DFT results

With r2SCAN, we obtain for the Sr_Hf–Ta_Hf pair in ferroelectric orthorhombic hafnium oxide (remark: the host may rearrange around Sr_Hf–Ta_Hf(+2); the host may rearrange around Sr_Hf(+1)) a complex binding energy ((Sr_Hf–Ta_Hf)•• from Sr_Hf• + Ta_Hf•, > 0 is attractive) of 0.12 eV.
With HSE06, we obtain for the Va_Zn–Va_Zn pair in zinc telluride (remark: the host may rearrange around v_Zn–v_Zn(0); v_Zn–v_Zn can rearrange into a lower defect) a complex binding energy ((Va_Zn–Va_Zn)× from Va_Zn× + Va_Zn×, > 0 is attractive) of 1.07 eV.
With PBE0, we obtain for the La_Zr–N_O pair in monoclinic zirconia (remark: the host may rearrange around La_Zr–N_O(+5); La_Zr–N_O(+5) may not be converged) a complex binding energy ((La_Zr–N_O)••••• from La_Zr× + N_O•••••, > 0 is attractive) of 1.44 eV.
Calculations on the P_C–S_C pair in cubic diamond (carbon) with r2SCAN yield a complex binding energy ((P_C–S_C)•• from P_C• + S_C•, > 0 is attractive) of -1.85 eV, a complex binding energy ((P_C–S_C)• from P_C• + S_C×, > 0 is attractive) of -0.33 eV and a complex binding energy ((P_C–S_C)′ from P_C× + S_C′, > 0 is attractive) of 1.58 eV.
With r2SCAN, we obtain for the Si_Ga–Va_Ga pair in CuAu-I ordered In0.5Ga0.5As (modeled as an ordered alloy) (remark: Si_Ga–v_Ga can rearrange into a lower defect; v_Ga can rearrange into a lower defect) a complex binding energy ((Si_Ga–Va_Ga)′ from Si_Ga• + Va_Ga′′, > 0 is attractive) of 0.69 eV.
With PBE0, we obtain for the Mg_In–Mo_In pair in bixbyite indium oxide a complex binding energy ((Mg_In–Mo_In)•• from Mg_In′ + Mo_In•••, > 0 is attractive) of 1.22 eV and a complex binding energy ((Mg_In–Mo_In)• from Mg_In′ + Mo_In••, > 0 is attractive) of 0.86 eV.
Calculations on the C_O–Li_Ga pair in monoclinic gallium oxide with PBE0 (remark: C_O–Li_Ga(-1) has rearranged away from the named sites) yield a complex binding energy ((C_O–Li_Ga)′ from C_O• + Li_Ga′′, > 0 is attractive) of 1.43 eV.
With HSE06, we obtain for Al on Zr's site next to Sr on Hf's site in HfZrO4 (space group Pc) (an ordered alloy) (remark: the host may rearrange around Al_Zr–Sr_Hf(0)) a complex binding energy (neutral pair from neutral constituents, > 0 is attractive) of 1.46 eV.
With HSE06, we obtain for the Sn_Ga–Zn_Ga pair in gallium arsenide a complex binding energy ((Sn_Ga–Zn_Ga)× from Sn_Ga• + Zn_Ga′, > 0 is attractive) of 0.29 eV.
Calculations on Hf on Y's site next to Si on Y's site in cubic Y2O3 (space group Ia-3) with HSE06 yield a complex binding energy ((Hf_Y–Si_Y)••• from Hf_Y• + Si_Y••, > 0 is attractive) of -0.26 eV, a complex binding energy ((Hf_Y–Si_Y)•• from Hf_Y• + Si_Y•, > 0 is attractive) of -0.09 eV, a complex binding energy ((Hf_Y–Si_Y)× from Hf_Y• + Si_Y′, > 0 is attractive) of 0.56 eV, a complex binding energy ((Hf_Y–Si_Y)′ from Hf_Y× + Si_Y′, > 0 is attractive) of 0.69 eV and a complex binding energy ((Hf_Y–Si_Y)′′ from Hf_Y′ + Si_Y′, > 0 is attractive) of 0.66 eV.
With HSE06, we obtain for N on O's site next to Ta on Sn's site in rutile SnO2 (space group P42/mnm) a complex binding energy ((N_O–Ta_Sn)• from N_O× + Ta_Sn•, > 0 is attractive) of -0.17 eV and a complex binding energy ((N_O–Ta_Sn)× from N_O′ + Ta_Sn•, > 0 is attractive) of 0.78 eV.
With HSE06, we obtain for the Al_Si–Ti_Si pair in 4H-silicon carbide (space group P63mc, No. 186) a complex binding energy (E_F at midgap, > 0 is attractive) of 0.08 eV and a complex binding energy (E_F at the CBM, > 0 is attractive) of -0.05 eV.
With r2SCAN, we obtain for Ge on Si's site next to Ge on Si's site in β-Si3N4 (space group P63/m) a complex binding energy ((Ge_Si–Ge_Si)× from Ge_Si× + Ge_Si×, > 0 is attractive) of -0.05 eV and a complex binding energy ((Ge_Si–Ge_Si)′′ from Ge_Si′′ + Ge_Si×, > 0 is attractive) of 0.11 eV.
Calculations on the N_O–S_O pair in α-quartz silica with HSE06 yield a complex binding energy (E_F at midgap, > 0 is attractive) of 0.22 eV, a complex binding energy (E_F at the CBM, > 0 is attractive) of 0.22 eV and a complex binding energy (neutral pair from neutral constituents, > 0 is attractive) of 0.20 eV.
Calculations on In on Si's site next to Sb on Si's site in diamond cubic Si (space group Fd-3m) with HSE06 yield a complex binding energy ((In_Si–Sb_Si)× from In_Si′ + Sb_Si•, > 0 is attractive) of 0.60 eV.
Calculations on the N_O–P_Si pair in zirconium silicate (space group I41/amd, No. 141) with r2SCAN yield a complex binding energy ((N_O–P_Si)•• from N_O• + P_Si•, > 0 is attractive) of -0.32 eV, a complex binding energy ((N_O–P_Si)• from N_O× + P_Si•, > 0 is attractive) of 0.25 eV, a complex binding energy ((N_O–P_Si)× from N_O′ + P_Si•, > 0 is attractive) of 1.02 eV and a complex binding energy ((N_O–P_Si)′′ from N_O′ + P_Si′, > 0 is attractive) of 0.20 eV.
With HSE06, we obtain for the Si_Ga–Va_Zn pair in IGZO (space group P2/m, No. 10) (modeled as an ordered alloy) (remark: the host may rearrange around Si_Ga–v_Zn(+2); a lower state of Si_Ga–v_Zn(+2) may be missing; the host may rearrange around v_Zn(+1); a lower state of v_Zn(+1) may be missing) a complex binding energy (E_F at the VBM, > 0 is attractive) of 0.14 eV.
With HSE06, we obtain for Si on La's site next to a vacancy of La in hexagonal La2O3 (space group P-3m1) (remark: the host may rearrange around Si_La–v_La(+1); Si_La–v_La can rearrange into a lower defect; the host may rearrange around v_La(0)) a complex binding energy ((Si_La–Va_La)• from Si_La• + Va_La×, > 0 is attractive) of 0.65 eV.
With r2SCAN, we obtain for the Va_O–H_i pair in theta-alumina (remark: the atom fills the vacancy) a complex binding energy ((Va_O–H_i)• from Va_O× + H_i•, > 0 is attractive) of 2.35 eV.
Calculations on the B_Ge–Va_Ge pair in zinc-blende Si0.5Ge0.5 (space group F-43m, No. 216) (modeled as an ordered alloy) with HSE06 (remark: B_Ge–v_Ge(-1) can rearrange into a lower defect; v_Ge(0) can rearrange into a lower defect) yield a complex binding energy ((B_Ge–Va_Ge)′ from B_Ge′ + Va_Ge×, > 0 is attractive) of 0.03 eV.
Calculations on Cd on Ga's site next to O on N's site in wurtzite GaN (space group P63mc) with r2SCAN yield a complex binding energy ((Cd_Ga–O_N)× from Cd_Ga′ + O_N•, > 0 is attractive) of 0.95 eV.
Calculations on Be on Al's site next to C on N's site in wurtzite AlN (space group P63mc) with HSE06 yield a complex binding energy ((Be_Al–C_N)× from Be_Al× + C_N×, > 0 is attractive) of 1.14 eV, a complex binding energy ((Be_Al–C_N)′ from Be_Al′ + C_N×, > 0 is attractive) of 0.39 eV and a complex binding energy ((Be_Al–C_N)′′ from Be_Al′ + C_N′, > 0 is attractive) of -0.82 eV.
With PBE0, we obtain for the C_B–Va_N pair in hexagonal boron nitride (remark: C_B–v_N can rearrange into a lower defect) a complex binding energy ((C_B–Va_N)•• from C_B• + Va_N•, > 0 is attractive) of -1.42 eV, a complex binding energy ((C_B–Va_N)• from C_B• + Va_N×, > 0 is attractive) of 0.92 eV, a complex binding energy ((C_B–Va_N)× from C_B× + Va_N×, > 0 is attractive) of 2.14 eV and a complex binding energy ((C_B–Va_N)′′ from C_B′ + Va_N′, > 0 is attractive) of 4.00 eV.
Calculations on the Al_Ge–Si_Ge pair in tetragonal germanium dioxide with r2SCAN yield a complex binding energy ((Al_Ge–Si_Ge)′ from Al_Ge′ + Si_Ge×, > 0 is attractive) of 0.00 eV.
With HSE06, we obtain for the Mg_Al–Sr_La pair in rhombohedral lanthanum aluminate (space group R-3c, No. 167) (remark: a level of Mg_Al–Sr_La may be missing) a complex binding energy ((Mg_Al–Sr_La)× from Mg_Al× + Sr_La×, > 0 is attractive) of 0.47 eV.
With HSE06, we obtain for F on O's site next to a vacancy of Si in HfSiO4 (space group I41/amd) (remark: the host may rearrange around F_O–v_Si(+2); a lower state of F_O–v_Si(+2) may be missing; F_O–v_Si can rearrange into a lower defect; v_Si(+1) can rearrange into a lower defect; the host may rearrange around v_Si(+1); v_Si can rearrange into a lower defect) a complex binding energy ((F_O–Va_Si)•• from F_O• + Va_Si•, > 0 is attractive) of 3.46 eV.
Calculations on P on In's site next to Se on P's site in zinc-blende InP (space group F-43m) with r2SCAN yield a complex binding energy ((P_In–Se_P)•• from P_In• + Se_P•, > 0 is attractive) of -0.06 eV and a complex binding energy ((P_In–Se_P)• from P_In× + Se_P•, > 0 is attractive) of 0.73 eV.
Calculations on the Na_Ca–H_i pair in calcium fluoride (space group Fm-3m, No. 225) with PBE0 yield a complex binding energy ((Na_Ca–H_i)• from Na_Ca× + H_i•, > 0 is attractive) of 0.63 eV, a complex binding energy ((Na_Ca–H_i)× from Na_Ca′ + H_i•, > 0 is attractive) of 1.08 eV and a complex binding energy ((Na_Ca–H_i)′′ from Na_Ca′ + H_i′, > 0 is attractive) of -0.34 eV.
With r2SCAN, we obtain for the Va_O–Va_Ti pair in anatase titanium dioxide (remark: the host may rearrange around v_O–v_Ti(+1); the host may rearrange around v_Ti(-1)) a complex binding energy ((Va_O–Va_Ti)• from Va_O•• + Va_Ti′, > 0 is attractive) of 1.27 eV.
With HSE06, we obtain for Cl on S's site next to a vacancy of S in 2H-MoS2 (space group P63/mmc) a complex binding energy ((Cl_S–Va_S)× from Cl_S• + Va_S′, > 0 is attractive) of 0.56 eV and a complex binding energy ((Cl_S–Va_S)′ from Cl_S× + Va_S′, > 0 is attractive) of 0.56 eV.